r2SCAN+rVV10 shifted to the HSE06 gap run on CsK2LiBr4 (Cmcm) finished: onset of direct absorption at 1 per μm = 5.66 eV, calculated onset above band gap = 0.07 eV, onset of direct absorption at 10 per μm = 6.45 eV, direct absorption at 589 nm = 0.00 per μm, efficiency of an ideal solar cell 0.5 μm thick by direct absorption = 0.0 %
r2SCAN+rVV10 shifted to the HSE06 gap run on Rb3Ce2ScS6 (C2/m) finished: onset of direct absorption at 1 per μm = 2.88 eV, calculated onset above band gap = 0.07 eV, onset of direct absorption at 10 per μm = 5.30 eV, direct absorption at 589 nm = 0.00 per μm, efficiency of an ideal solar cell 0.5 μm thick by direct absorption = 5.0 %
r2SCAN+U shifted to the HSE06 gap run on CoPa2MoO8 (I-4) finished: onset of direct absorption at 1 per μm = 3.02 eV, calculated onset above band gap = 0.26 eV, onset of direct absorption at 10 per μm = 3.46 eV, direct absorption at 589 nm = 0.00 per μm, efficiency of an ideal solar cell 0.5 μm thick by direct absorption = 4.0 %
r2SCAN shifted to the HSE06 gap run on Mg5SnO4(BO3)2 (C2/m) finished: onset of direct absorption at 1 per μm = 6.04 eV, calculated onset above band gap = 0.12 eV, onset of direct absorption at 10 per μm = 6.77 eV, direct absorption at 589 nm = 0.00 per μm, efficiency of an ideal solar cell 0.5 μm thick by direct absorption = 0.0 %